DFT results

Compound; Space group; Case; Method; Isotropic surface stress f (tensile positive) [N/m]
VMo2O6 (110); P42/mnm, no. 136; top layer O, then 2 O; DFT (r2SCAN); 0.0
Sc2CoAl4Ge2; I4/mmm; (001) surface, ending in Sc over Ge; DFT (r2SCAN); 0.5